First-principles data

Al2SeS [P-6m2] was studied in r2SCAN+rVV10, where its conventional cell volume equals 186.9 Å³, its number of formula units Z equals 2 and its volume per atom equals 23.36 Å³.
CdZn₂S₃ [I-4m2] was studied in Stillinger-Weber (force field), where its unit-cell volume (12 atoms) equals 256.2 Å³.
Within GGA-PBEsol, YSbV₂O₈ [P2] is found to have a cell volume V of 174.5 Å³ and a number of atoms in the cell of 12.
NaAlTe₂ [I4/mcm] was studied in HSEsol, where its cell volume (Z = 4) equals 449.3 Å³ and its volume per atom equals 28.08 Å³.
InGa₂Ge₃ [P-3m1] was studied in r²SCAN, where its cell volume V (Z = 12) equals 1626 Å³.
TiSnSe4 [P3m1] was studied in PBE+D3(BJ), where its unit cell volume equals 140.8 Å³ and its number of atoms in the cell equals 6.
YCuTe₂ [P3m1] was studied in r²SCAN, where its cell volume V equals 112.8 Å³ and its number of atoms in the cell equals 4.
TmFe₂SiC [Cmcm] was studied in GGA-PBE, where its conventional cell volume equals 257.2 Å³ and its number of atoms in the cell equals 20.